We ran DFT-r2SCAN on a SrVO3 contact to InGaP2 (110) and found that its γ_int is 0.02 J m-2.
When the MgF2 (110) (P4_2/mnm)/MgH2 (110) (P4_2/mnm) interface is calculated with r2SCAN+rVV10, the work per unit area to separate the interface into two free surfaces is 1.52 J m-2, the shortest interatomic distance across the interface is 1.95 Å and the interface dipole Δ is 0.412 eV.
When zinc-blende BeSe is calculated with HSEsol, the formation energy per atom is -1.0 eV per atom.
When Ba4NdMn3O12 (space group R-3m, #166) is calculated with r2SCAN+U, the worst-axis resistivity scaling figure of merit ρ0 × λ is 90.7 ×10⁻¹⁶ Ω m² and the degree of spin polarization of the current is 24 %.
We ran r2SCAN with spin–orbit coupling on electron carriers in Sn6SiO8 (space group F-43m, #216) and found that its maximum power factor per unit relaxation time (PF/τ) at room temperature is 11 ×10¹⁰ W/(m K² s), its maximum power factor per unit relaxation time (PF/τ) at 600 K is 28 ×10¹⁰ W/(m K² s) and its maximum power factor per unit relaxation time (PF/τ) at 900 K is 41 ×10¹⁰ W/(m K² s).
We ran GW (G0W0 from PBE) on Na3TaF8 (space group C2/c, #15) (ε_biax = +1% in the (100) plane) and found that its theoretical band gap Eg is 9.0 eV.
We ran DFT (LDA) on TlVF8 (space group Amm2, #38) and found that its theoretical band gap Eg is 1.6 eV.
When Ca2NiNbO6 (space group P2_1/m, #11) is calculated with r2SCAN+U, the net spin moment is 0.1 μB per atom.
When Fe5Ga (space group C2/m, #12) is calculated with DFT-r2SCAN, the logarithmic derivative of the magnetic moment with respect to volume is 0.70 and the bulk modulus of elasticity is 162 GPa.
We ran PET-OMat-S (machine-learned potential) on MoRhCu (space group Imm2, #44) and found that its incompressibility is 218 GPa.
We ran DFT-HSE06 on a Pt_i center in MgPdPt2O6 (space group Cmmm, #65) (remark: further charges may be stable) and found that its double donor level (2+/+) above Ev is 1.52 eV and its double donor level (2+/+) below Ec is 0.65 eV.
When CsBaTmCl6 (space group P-31c, #163) is calculated with r2SCAN+rVV10 shifted to the HSE06 gap, the refractive index in the long-wavelength limit is 1.61, the electronic dielectric constant is 2.60, the optical constant n at 589 nm is 1.63, the zero-frequency electronic birefringence Δn(0) is 0.022, the Δn at 589 nm is 0.024 and the Abbe coefficient is 44.
When Ag2AsS3 (space group Imm2) is calculated with TM (remark: doubtful: it relaxed to a cell whose proportions differ from the given one's by over 8%), the formation energy per atom is 0.0 eV per atom.
When ZnMoO4 (space group P2/c) is calculated with derived from HSE06, and from the study of self-trapping (r2SCAN, with the carrier's self-interaction removed), with any spin-orbit correction, the theoretical Eg (incl. any SOC shift) − small electron polaron level depth is 3.17 eV.
When NaLiSr2Br6 (space group R3, #146) is calculated with r2SCAN+rVV10, the average Bader volume per Na atom is 9.3 Å³, the average Bader volume per Li atom is 4.0 Å³, the average Bader volume per Sr atom is 20.0 Å³ and the average Bader volume per Br atom is 42.3 Å³.
When BiScO2 (space group P-1, #2) (without spin polarization) is calculated with r2SCAN+rVV10, the formation energy per atom is -2.6 eV per atom.
When Nb6MoRu (space group I4/mmm) is calculated with DFT-r2SCAN, the C11 is 309 GPa, the C12 is 184 GPa, the C13 is 136 GPa, the C33 is 324 GPa, the C44 is 71.4 GPa and the C66 is 105 GPa.
We ran DFT-r2SCAN on a neutral Vac_Co center in Co2CrGa Heusler alloy (Co-rich) and found that its unrelaxed defect formation energy is 1.56 eV and its ΔM_net is 1.2 μB.
When Sr2CaAu4Sn3 (space group P-4m2) is calculated with DFT-r2SCAN, the imaginary part of the dielectric constant due to interband transitions at 3 eV is 11 and the imaginary part of the dielectric constant due to interband transitions at 5 eV is 5.1.
When K2B2ZrO6 (space group R-3m, #166) is calculated with DFT (LDA) (remark: doubtful: it includes the strain energy of another functional's geometry), the formation energy per atom is -2.9 eV per atom.
We ran r2SCAN+U on Rb3CoO3 (space group P6_3/m, #176) and found that its mean Co spin moment together with the spin it induces in its surroundings is 4 μB.
In the lab, Bi (R-3m) shows a C11 of 63.7 GPa (trigonal, single crystal, 298 K, adiabatic), a C12 of 24.9 GPa (single crystal, 295 K), a C13 of 24.7 GPa (single crystal, 295 K), a C33 of 38.1 GPa (trigonal, single crystal, 293 K, ultrasonic) and a C44 of 11.23 GPa (single crystal, 295 K). We ran r2SCAN+rVV10 on rhombohedral Bi (space group R-3m) and found that its C11 is 80.5 GPa, its C12 is 25.3 GPa, its C13 is 24.0 GPa, its C33 is 34.4 GPa, its C44 is 16.4 GPa and its C14 is -10.8 GPa.
When valence-band holes in Cu6TaVS8 (space group P-4m2, #115) is calculated with HSE06 with spin–orbit coupling, the thermoelectric power at room temperature and a carrier density of 1e+18 cm⁻³ is 578 μV/K, the thermoelectric power at room temperature and a carrier density of 1e+19 cm⁻³ is 383 μV/K, the thermoelectric power at room temperature and a carrier density of 1e+20 cm⁻³ is 205 μV/K and the thermoelectric power at room temperature and a carrier density of 1e+21 cm⁻³ is 72 μV/K.
When CIF3 (space group Cmc21) (-0.75% biaxial strain in the (010) plane) is calculated with SevenNet-0+D3(BJ) (machine-learned potential), the strain energy per atom is 0.101 meV/atom and the direction-averaged in-plane stress σip (positive for tension) is -0.109 GPa.